{"compound": "triclinic Li₆Np₂O₇ (lithium neptunium oxide)", "space_group": "#2", "method": "r2SCAN+U", "cell volume (Z = 1) [Å³]": 185.2}
{"compound": "AgIn2SbTe2", "space_group": "I-4m2", "method": "rVV10", "volume of the unit cell (Z = 2) [Å³]": 430.3}